First-principles data

r2SCAN+rVV10 gives Ga2AlS4 [P-3m1, trigonal] a cell volume V of 286.0 Å³ and a number of formula units Z of 2.

r2SCAN predicts that MnFeSi2As2 [C2/m, monoclinic] has a conventional cell volume (Z = 2) of 196.8 Å³.

r2SCAN+rVV10 gives monoclinic cesium tetraiodocadmate [P21/m, monoclinic] a unit-cell volume (14 atoms) of 663.5 Å³.

r2SCAN+U gives molybdenum(V) oxide (Mo2O5) [Cccm, orthorhombic] a unit-cell volume of 1099 Å³ and a number of formula units Z of 8.